crystal; symmetry; functional; result
indium monophosphide; -; PET-OMat-S (machine-learned potential); cell volume V (Z = 4) 211.6 Å³
dilithium chromate; Fd-3m; PBEsol; "cell volume (56 atoms) 540.4 Å³; volume per atom 9.650 Å³"
ordered PbGe₀.₅Si₄.₅; P3m1; SCAN; "volume of the unit cell 275.0 Å³; number of atoms in the cell 12"
ThC₂N₄; Fddd; r2SCAN+rVV10; "unit cell volume (56 atoms) 728.6 Å³; volume per atom 13.01 Å³"
copper indium selenide; C2; r2SCAN+D3(BJ); "cell volume V (Z = 2) 186.7 Å³; volume per atom 23.33 Å³"
TaV₂TiSi₄; Pmm2; vdW-DF2; "unit cell volume 122.3 Å³; number of formula units Z 1"
Ni2TiSn; Fm-3m; B3LYP; unit cell volume (Z = 4) 230.7 Å³
InAu₂IrSc₄; C2/m; PBEsol; "unit cell volume (Z = 2) 302.3 Å³; volume per atom 18.89 Å³"
Sc4PtPd2Zn; R-3m; MACE-MPA-0 (machine-learned potential); "conventional cell volume (hexagonal axes, 24 atoms) 436.8 Å³; volume per atom 18.20 Å³"
Ga₅Rh₆Sc; Cmmm; r2SCAN; "volume of the unit cell (24 atoms) 334.3 Å³; volume per atom 13.93 Å³"
AlV₃Ti₂; Amm2; PBEsol; "cell volume (12 atoms) 174.1 Å³; volume per atom 14.51 Å³"
Zr2TiSnS6Se2; Cm; rVV10; "unit-cell volume 563.8 Å³; number of formula units Z 2"
AlIn₃Ca₆; P2₁/m; r2SCAN; "unit cell volume 591.6 Å³; number of formula units Z 2"
Sn₂ZrAu₂Ca; R3m; PBE; "unit cell volume (hexagonal axes, 18 atoms) 441.1 Å³; volume per atom 24.50 Å³"
wolfram; -; PBEsol; "unit cell volume 31.33 Å³; number of atoms in the cell 2; volume per atom 15.67 Å³"
C₂H₈BrN; C2/m; r2SCAN+D3(BJ); unit cell volume (48 atoms) 473.4 Å³
YScCuS2Te2O14; P1; r2SCAN; conventional cell volume (Z = 1) 268.7 Å³
CoLa₂Cs₂S₅; Cmcm; r2SCAN+rVV10; "unit cell volume (Z = 4) 1233 Å³; volume per atom 30.83 Å³"
MgAg₂SiO₄; C2/m; TM; "unit cell volume 178.8 Å³; number of atoms in the cell 16; volume per atom 11.17 Å³"
GaPdPt₂; P4/mmm; AM05; "volume of the unit cell 58.31 Å³; number of atoms in the cell 4"
MgAgZn; I4mm; PET-OMAD-S (machine-learned potential); "conventional cell volume (Z = 2) 98.71 Å³; volume per atom 16.45 Å³"
AgSr₅; P4/mmm; r2SCAN+D3(BJ)-ATM; volume of the conventional unit cell (Z = 1) 273.5 Å³
Ti₂SnPb₃O₉; P4/mmm; MACE-MPA-0 (machine-learned potential); "unit cell volume 195.5 Å³; number of formula units Z 1"
Zr4C2SbP; P-6m2; r2SCAN; unit-cell volume (8 atoms) 135.3 Å³